DFT results

orthorhombic-I ZrO2, applied [010]–[001] shear of +3%
functional: MACE-MPA-0 (machine-learned potential)
strain energy per atom: 3.286 meV per atom
shear stress σ_s: 2.979 GPa

YbRu3B2 [P6/mmm, no. 191], (0001)-oriented surface, top layer a half layer of YbB2, then 3 Ru
functional: r2SCAN meta-GGA
Yb magnetic moment (topmost sites, within atomic spheres): 0.24 μB